Simulation summary

formula; space group; system; functional; remark; result
AgMgInSe3; Cm; -; r2SCAN+rVV10; -; max. principal κL (300 K, BTE, r2SCAN) 1.50 W m⁻¹ K⁻¹
As4Ga2GeHg; No. 121; -; r2SCAN+rVV10; -; max. principal κL (300 K, BTE, r2SCAN) 6.06 W m⁻¹ K⁻¹
B3BaLiS6; No. 9; -; r2SCAN+rVV10; -; max. principal κL (300 K, BTE, r2SCAN) 0.78 W m⁻¹ K⁻¹
Sr3LaBi3; R3c; temperature: 300; r2SCAN+rVV10; -; "max. principal κL (300 K, BTE, r2SCAN) 1.46 W m⁻¹ K⁻¹; isotopically pure average lattice thermal conductivity at 300 K (r2SCAN, BTE) 1.30 W m⁻¹ K⁻¹; Γ_4ph/Γ_total of heat-carrying phonons at 300 K (r2SCAN, BTE) 6.6 %; phonon mean free path at 50% cumulative lattice thermal conductivity at 300 K (BTE, r2SCAN) 22.3 nm; a-axis lattice thermal conductivity at 300 K (r2SCAN, phonon BTE) 1.21 W m⁻¹ K⁻¹; κ_lat,b (300 K, BTE, r2SCAN) 1.21 W m⁻¹ K⁻¹"
ScIn3S6; I41/amd; temperature: 300; r2SCAN+rVV10; -; "max. principal κL (300 K, BTE, r2SCAN) 2.52 W m⁻¹ K⁻¹; isotopically pure average lattice thermal conductivity at 300 K (r2SCAN, BTE) 2.51 W m⁻¹ K⁻¹; Γ_4ph/Γ_total of heat-carrying phonons at 300 K (r2SCAN, BTE) 7.1 %; phonon mean free path at 50% cumulative lattice thermal conductivity at 300 K (BTE, r2SCAN) 78.1 nm; a-axis lattice thermal conductivity at 300 K (r2SCAN, phonon BTE) 2.49 W m⁻¹ K⁻¹; κ_lat,b (300 K, BTE, r2SCAN) 2.49 W m⁻¹ K⁻¹"
YAlGeO5; Pbam; -; r2SCAN; -; max. principal κL (300 K, BTE, r2SCAN) 12.22 W m⁻¹ K⁻¹
Sc3AlO6; R-3; temperature: 300; r2SCAN; -; "max. principal κL (300 K, BTE, r2SCAN) 17.96 W m⁻¹ K⁻¹; isotopically pure average lattice thermal conductivity at 300 K (r2SCAN, BTE) 17.20 W m⁻¹ K⁻¹; Γ_4ph/Γ_total of heat-carrying phonons at 300 K (r2SCAN, BTE) 2.3 %; phonon mean free path at 50% cumulative lattice thermal conductivity at 300 K (BTE, r2SCAN) 60.0 nm; a-axis lattice thermal conductivity at 300 K (r2SCAN, phonon BTE) 17.96 W m⁻¹ K⁻¹; κ_lat,b (300 K, BTE, r2SCAN) 17.96 W m⁻¹ K⁻¹"
S6SiSn2; No. 15; -; r2SCAN+rVV10; -; max. principal κL (300 K, BTE, r2SCAN) 1.13 W m⁻¹ K⁻¹
Cu2MgSe4Si; No. 31; -; r2SCAN; -; max. principal κL (300 K, BTE, r2SCAN) 3.74 W m⁻¹ K⁻¹
Gd2MgO6Si; No. 14; temperature: 300; r2SCAN; without scattering by spins; "max. principal κL (300 K, BTE, r2SCAN) 8.73 W m⁻¹ K⁻¹; isotopically pure average lattice thermal conductivity at 300 K (r2SCAN, BTE) 7.85 W m⁻¹ K⁻¹; a-axis lattice thermal conductivity at 300 K (r2SCAN, phonon BTE) 8.40 W m⁻¹ K⁻¹; κ_lat,b (300 K, BTE, r2SCAN) 6.48 W m⁻¹ K⁻¹; lattice thermal conductivity along the c axis at 300 K (BTE, r2SCAN) 8.45 W m⁻¹ K⁻¹"
Dy3Te2Tl; No. 12; temperature: 300; r2SCAN; "without scattering by electrons; metallic, and in good metals electrons carry most of the heat; the lattice part leaves out scattering by electrons, so may be too high"; "max. principal κL (300 K, BTE, r2SCAN) 8.15 W m⁻¹ K⁻¹; isotopically pure average lattice thermal conductivity at 300 K (r2SCAN, BTE) 6.80 W m⁻¹ K⁻¹; a-axis lattice thermal conductivity at 300 K (r2SCAN, phonon BTE) 7.63 W m⁻¹ K⁻¹; κ_lat,b (300 K, BTE, r2SCAN) 5.73 W m⁻¹ K⁻¹; lattice thermal conductivity along the c axis at 300 K (BTE, r2SCAN) 7.40 W m⁻¹ K⁻¹"
Ba2Bi2O5; No. 14; -; r2SCAN; -; max. principal κL (300 K, BTE, r2SCAN) 1.61 W m⁻¹ K⁻¹